Simulation summary

Task: estimate the DFT (PBEsol) result for ordered Ta₃W₀.₅Mo₀.₅ (Fmmm, #69).
Answer: volume of the unit cell (32 atoms) 544.4 Å³

Task: estimate the r2SCAN meta-GGA result for Al₂ZnMo (I4̄m2, #119).
Answer: conventional cell volume (8 atoms) 115.8 Å³

Task: estimate the DFT (PBEsol) result for UCoBa₂O₆ (Fm3̄m, #225).
Answer: cell volume 565.4 Å³, number of atoms in the cell 40 and volume per atom 14.13 Å³

Q: What does SevenNet-0+D3(BJ) (machine-learned potential) give for In₂Pb₂O₅ (Ima2, #46)?
A: The unit-cell volume is 588.9 Å³ and the number of formula units Z is 4.

Q: What does HSE06 hybrid DFT give for MnK₂CsSe₄ (I4̄2m, #121)?
A: The unit cell volume (16 atoms) is 605.9 Å³ and the volume per atom is 37.87 Å³.

Task: estimate the AM05 result for AuCaAs (Amm2, #38).
Answer: volume of the conventional unit cell 133.8 Å³ and number of atoms in the cell 6

Task: estimate the r2SCAN meta-GGA result for ZnLi₆O₄ (P4₂/nmc, #137).
Answer: volume of the conventional unit cell (Z = 2) 194.5 Å³

Q: What does PET-OMAD-S (machine-learned potential) give for TlZn₃PAs₂ (P6̄m2, #187)?
A: The volume of the conventional unit cell is 147.4 Å³ and the number of atoms in the cell is 7.